crystal & symmetry & method & DMC cohesive energy [eV atom⁻¹] \\
\hline
RbScHBP$_2$O$_9$ & P$\bar{1}$ & diffusion Monte Carlo on cohesion (with LDA's fixed nodes) & 5.67 \\
ilmenite-type zinc metatitanate & R$\bar{3}$ & diffusion Monte Carlo on cohesion (with LDA's fixed nodes) & 5.32 \\
CaAl2Si2-type BaMg$_2$As$_2$ & - & diffusion Monte Carlo on cohesion (with LDA's fixed nodes) & 3.25 \\
tribarium silicate & I4/mcm & diffusion Monte Carlo on cohesion (with LDA's fixed nodes) & 5.85 \\